Calculated properties

1. Ti15FeS32 (space group C2): DFT (r2SCAN) magnetic moment per formula unit 0.00 μB
2. Nb2Ni3S8 (space group P-3m1): r2SCAN+rVV10 (remark: not the ground state) total spin moment 6.00 μB per formula unit
3. TaIrCo6 (space group P4/mmm): DFT-LDA (remark: doubtful: the smearing may have much effect on the result; another spin order may be lower) total spin moment 2.18 μB per formula unit
4. MnLi2O2 (space group Immm): hybrid DFT (HSE06) net magnetic moment 0.00 μB per formula unit